| formula | space group | functional | result |
|---|---|---|---|
| La₅Pt₂In₄ | Pbam | r2SCAN meta-GGA | cell volume V (22 atoms) 614.9 Å³ |
| LiMg₆CrO₈ | P4/mmm | PBE+U | cell volume (Z = 1) 150.2 Å³; volume per atom 9.390 Å³ |
| CoAu₂Ni₂ | I4mm | EAM (force field) | unit-cell volume (Z = 2) 134.3 Å³ |
| CsRh₆Te₂ | P4/mmm | r²SCAN+rVV10 | conventional cell volume 186.8 Å³; number of atoms in the cell 9 |
| ordered Si₀.₅Ge₀.₂₅Sn₀.₂₅ | Fmm2 | DFT-LDA | conventional cell volume 401.0 Å³; number of atoms in the cell 16 |
| Sn₆S₅Se | P2/m | SevenNet-0 (machine-learned potential) | conventional cell volume (12 atoms) 306.6 Å³ |
| Mg₆Ir₂Rh | P3̄m1 | r2SCAN meta-GGA | unit-cell volume 147.0 Å³; number of atoms in the cell 9 |
| CuMgV₂O₆ | P1̄ | r²SCAN+U | volume of the conventional unit cell 219.2 Å³; number of atoms in the cell 20 |
| Cs₂LiIrH₆ | P3̄m1 | r2SCAN meta-GGA | unit cell volume (Z = 1) 168.1 Å³; volume per atom 16.81 Å³ |
| GaBNAs | R3m | DFT-LDA | volume of the unit cell (hexagonal axes) 149.1 Å³; number of formula units Z 3; volume per atom 12.42 Å³ |
| TiAuZn | P4mm | SOGGA | unit cell volume (6 atoms) 92.17 Å³ |
| ordered Sc₀.₅In₀.₂₅Ga₀.₂₅N | Cmmm | AM05 | unit cell volume (16 atoms) 178.6 Å³; volume per atom 11.16 Å³ |
| hcp Au | P63/mmc | HSE06 hybrid DFT | cell volume 35.34 Å³; number of atoms in the cell 2 |
| Ti₂NbTaSi₄ | Pmmm | PET-OMAD-S (machine-learned potential) | cell volume 119.8 Å³; number of formula units Z 1 |
| MgZnNBr | Pna2₁ | r2SCAN meta-GGA | unit cell volume 306.4 Å³; number of atoms in the cell 16; volume per atom 19.15 Å³ |
| Zr₇NbC₈ | Fm3̄m | r2SCAN meta-GGA | unit cell volume (64 atoms) 819.8 Å³; volume per atom 12.81 Å³ |
| Li₂ZnS₂ | P4̄m2 | r²SCAN+rVV10 | unit cell volume (Z = 1) 83.65 Å³; volume per atom 16.73 Å³ |
| BaCu₂Si | P6₃/mmc | DFT (PBEsol) | unit cell volume 165.2 Å³; number of atoms in the cell 8 |
| Rb2CaSnTe4 | I-42m | PET-OMAD-S+D3(BJ) (machine-learned potential) | unit-cell volume (16 atoms) 531.7 Å³; volume per atom 33.23 Å³ |
| CsSmCdSe₃ | Cmcm | rev-vdW-DF2 | conventional cell volume (24 atoms) 764.6 Å³ |
| GaAl₂N₃ | I4/mmm | PET-OMAD-S (machine-learned potential) | unit cell volume 104.1 Å³; number of atoms in the cell 12 |
| HfNbN | P3m1 | r2SCAN meta-GGA | volume of the conventional unit cell 43.41 Å³; number of atoms in the cell 3 |
| KBiF6 | Ia-3 | r²SCAN+rVV10 | unit cell volume (64 atoms) 1052 Å³ |
| Pd₃NiSi₈ | Pmmm | DFT (PBEsol) | unit-cell volume 181.9 Å³; number of atoms in the cell 12; volume per atom 15.16 Å³ |